DFT results

compound, symmetry, system, method, remark, result
LaInAl, Immm, -, r²SCAN, -, real dielectric function ε1(633 nm) 2.6; Im(ε) at 633 nm 16
BaGe2O5, Cmce, native O interstitial, DD-RSH-CAM, further charges may be stable, (0/−2) charge transition level above the VBM 3.43 eV; (0/−2) charge transition level below the CBM 2.08 eV
C16H24AgKN4O12, I4/m, -, r2SCAN+rVV10, -, number of electrons in occupied 2p states per O atom 4.8; occupied O 2p band center relative to the valence band maximum -2.89 eV; number of electrons in occupied 2p states per N atom 3.9; occupied N 2p band center relative to the valence band maximum -4.74 eV; number of electrons in occupied 1s states per H atom 0.6; occupied H 1s band center relative to the valence band maximum -5.10 eV
Tm(OH)2Cl, P21/m, -, r2SCAN+rVV10, 4f levels left out, calculated Eg^dir 5.27 eV
TaOBrCl2, C2/m, -, r2SCAN+rVV10, -, electric field gradient Vzz at Ta -65.9 ×10²¹ V/m²; tantalum electric field gradient (EFG) asymmetry parameter 0.16; Ta quadrupolar coupling constant CQ (absolute value) 5055 MHz; highest Ta NQR frequency 1080 MHz; electric field gradient Vzz at O -0.65 ×10²¹ V/m²; oxygen electric field gradient (EFG) asymmetry parameter 0.42
CsYP2Se6, P312, "(0001)-oriented surface, alt. termination", r2SCAN+rVV10, perhaps lowered by a distortion, γ_surf 0.3 J/m^2
YIrO4, P21/c, "(100) surface, ending in O over Y, O and IrO", r²SCAN, -, γ_surf 1.1 J/m^2
c-Na3SbS4, -, -, r²SCAN, -, average Bader volume of Na 10.2 Å3; average Bader volume of Sb 17.6 Å3; average Bader volume of S 34.2 Å3